{"formula": "tetragonal PICl6", "sg": "No. 113", "xc": "SevenNet-l3i5+D3(BJ) (machine-learned potential)", "unit-cell volume [Å³]": 494.5, "number of atoms in the cell": 16, "volume per atom [Å³]": 30.91}
{"formula": "AlBN2", "sg": "Pmmn", "xc": "rev-vdW-DF2", "cell volume [Å³]": 75.88, "number of atoms in the cell": 8}